cassiterite (SnO2), Sb(Sn)-V(O) associate by DFT-r2SCAN -> transition level ε(3+/+) measured from the VBM 0.69 eV
CaSn2O4 (110) (Imma, #74), terminated by a half layer of Sn over O, from the bulk band edges by DFT-r2SCAN -> surface ionisation energy 4.33 eV
Sr3MnTi2O9 (P-3m1) by r2SCAN+U -> mean vibrational wavenumber of the Sr sublattice 133 1/cm, mean vibrational wavenumber of the Mn sublattice 340 1/cm, mean vibrational wavenumber of the Ti sublattice 312 1/cm, mean vibrational wavenumber of the O sublattice 403 1/cm
RuNb4S8 (P63/mmc) by DFT-r2SCAN -> bulk modulus K 104 GPa
Ti6SiAs2 (P-62m, #189) by DFT-r2SCAN -> silicon electric field gradient (Vzz) -2.50 ×10²¹ V/m², η of the EFG at Si 0.00, arsenic electric field gradient (Vzz) 3.03 ×10²¹ V/m², η of the EFG at As 0.00, abs(CQ) for As 22.8 MHz, highest As NQR frequency 11.4 MHz
TiRu2Ga2 (I4/mmm, #139) by DFT-r2SCAN -> shear modulus G 121 GPa, Young's modulus 303 GPa
half-Heusler ZrIrAs (F-43m, #216) by DFT (LDA) -> calculated energy band gap 0.50 eV
BaSrZn2In2 (P-3m1) by DFT-r2SCAN -> color coordinate L* 79, colour parameter a* 6, b* coordinate in CIELAB colour space 13, C*ab 14
YCrOSe2 (C2/m, #12) by DFT-r2SCAN -> mean Bader basin volume V_Bader of Y 13.7 Å^3, mean Bader basin volume V_Bader of Cr 10.0 Å^3, mean Bader basin volume V_Bader of O 12.6 Å^3, mean Bader basin volume V_Bader of Se 25.9 Å^3
CsMnICl2 (R-3m) by r2SCAN+U+rVV10 -> electron density-of-states effective mass 2.3 m_0, Nc at 300 K 8.9e+19 cm⁻³, splitting between the lowest CB and the next like-spin CB 0.02 eV, hole effective mass mp* 1.6 m_0, hole DOS mass mdh 4.4 m_0, effective density of states at the valence band edge at 300 K 2.3e+20 cm⁻³
NZP-type SrZr4(PO4)6, V(Sr) defect by DFT-HSE06 (remark: further charges may be stable) -> transition level ε(-/2-) measured from the VBM 1.05 eV, transition level ε(-/2-) measured down from the CBM 5.36 eV
I4/mmm tin(IV) fluoride (001) with a Pm-3m HoRh(111) overlayer by r2SCAN+rVV10 -> minimum interfacial distance 2.10 angstrom